PBEsol+DMFT run on ScHfTi2O4 (space group P2/m), constrained to the ScHfTi2N4 lattice finished: largest lasting moment of a d shell in the paramagnet = 0.449 μB, largest instantaneous moment of a d shell = 1.607 μB, mass enhancement of the quasiparticles = 1.418
PBEsol+DMFT run on ScCo3B2 (space group P6/mmm), under uniaxial strain of +2% in the [11-20] direction finished: largest lasting moment of a d shell in the paramagnet = 0.143 μB, largest instantaneous moment of a d shell = 1.411 μB, mass enhancement of the quasiparticles = 1.307
PBEsol+DMFT run on Y6AlCr2N3 (space group C2/m) (remark: not the ground state) finished: largest lasting moment of a d shell in the paramagnet = 4.624 μB, largest instantaneous moment of a d shell = 4.673 μB
PBEsol+DMFT run on V5S8 (space group C2/m), Nb substituting for V (site 3 of 3), 1 in 10 finished: largest lasting moment of a d shell in the paramagnet = 1.984 μB, largest instantaneous moment of a d shell = 2.416 μB
PBEsol+DMFT run on RbMnO2 (space group P-1) (remark: not the ground state) finished: largest lasting moment of a d shell in the paramagnet = 3.885 μB, largest instantaneous moment of a d shell = 3.970 μB
PBEsol+DMFT run on MgTi3N (space group Pm-3m) finished: largest lasting moment of a d shell in the paramagnet = 0.150 μB, largest instantaneous moment of a d shell = 1.656 μB, mass enhancement of the quasiparticles = 1.267
PBEsol+DMFT run on vanadium dioxide (space group Cmcm) finished: largest lasting moment of a d shell in the paramagnet = 1.910 μB, largest instantaneous moment of a d shell = 2.149 μB
PBEsol+DMFT run on Ti2W2C3 (space group R3m), Hf-on-Ti substitution (3-fold site), sublattice concentration 1/8 finished: largest lasting moment of a d shell in the paramagnet = 0.113 μB, largest instantaneous moment of a d shell = 1.537 μB
PBEsol+DMFT run on NbPSe (space group P4/nmm) finished: largest lasting moment of a d shell in the paramagnet = 0.136 μB, largest instantaneous moment of a d shell = 1.717 μB, mass enhancement of the quasiparticles = 1.106
PBEsol+DMFT run on MoMn3S4 (space group P-43m) finished: largest lasting moment of a d shell in the paramagnet = 3.736 μB, largest instantaneous moment of a d shell = 3.864 μB
PBEsol+DMFT run on RuCo3 (space group P-3m1), (10-10) face, 4.4 Å thick layer finished: largest lasting moment of a d shell in the paramagnet = 1.218 μB, largest instantaneous moment of a d shell = 1.764 μB, mass enhancement of the quasiparticles = 2.760
PBEsol+DMFT run on Sc2NbMo3 (space group R-3m) finished: largest lasting moment of a d shell in the paramagnet = 0.132 μB, largest instantaneous moment of a d shell = 1.782 μB, mass enhancement of the quasiparticles = 1.072
PBEsol+DMFT run on Ta2CoAl3 (space group R-3m) finished: largest lasting moment of a d shell in the paramagnet = 0.245 μB, largest instantaneous moment of a d shell = 1.401 μB, mass enhancement of the quasiparticles = 1.187
PBEsol+DMFT run on Ni3P (space group P6322) finished: largest lasting moment of a d shell in the paramagnet = 0.042 μB, largest instantaneous moment of a d shell = 0.988 μB, mass enhancement of the quasiparticles = 1.397
PBEsol+DMFT run on IrRh4, (110) film, about 8 Å thick ({210} on the underlying cubic axes) finished: largest lasting moment of a d shell in the paramagnet = 0.209 μB, largest instantaneous moment of a d shell = 1.321 μB, mass enhancement of the quasiparticles = 1.209
PBEsol+DMFT run on FePdN2 (space group I-42d) finished: largest lasting moment of a d shell in the paramagnet = 0.323 μB, largest instantaneous moment of a d shell = 1.899 μB, mass enhancement of the quasiparticles = 1.266